Calculated properties

formula  symmetry  system  theory  remark  result
Cs6OPo2  P-3m1  -  r2SCAN meta-GGA  -  lowest optical phonon at the zone centre (negative if imaginary) 24.26 cm⁻¹; mean electronic relative permittivity 4.298; long-wavelength refractive index (mean over directions) 2.073
ZnHgCd3S5  No. 160  (11-20)-oriented surface, 4.1-Å-thick slab  DFT (PBEsol)  -  computed smallest direct gap 1.937 eV
AuRhLa2C  No. 123  -  HSE06 hybrid DFT  -  computed band gap 0.00 eV
AlGa3Sb4  No. 215  point defect V(Ga), in the growth environment that most promotes this defect  r2SCAN+rVV10 with HSE06 band edges  further charges may be stable  formation energy with Fermi level in mid gap 1.85 eV
RhMnSr2O6  No. 87  -  r2SCAN+U  -  resistivity times mean free path along worst axis 26.9 ×10⁻¹⁶ Ω m²; spin polarisation of current -31 %
CaTa2O6  Pnma  Ca migration by the interstitial mechanism, charge: 2, path: the easiest  r2SCAN on a learned potential's paths  -  migration barrier 3.97 eV
baddeleyite-type NbON  P21/c  -  r2SCAN meta-GGA  -  electrons per atom (filled shells, Nb 4d) 2.6; band centre from the valence band top (filled shells, Nb 4d) -3.95 eV; electrons per atom (filled shells, O 2p) 4.8; band centre from the valence band top (filled shells, O 2p) -3.34 eV; electrons per atom (filled shells, N 2p) 4.0; band centre from the valence band top (filled shells, N 2p) -2.59 eV
GeSi3C3Sn  No. 38  (010)-oriented surface, 6.9-Å-thick slab  HISS  doubtful: it includes the strain energy of another functional's geometry  surface energy 1.86 J/m²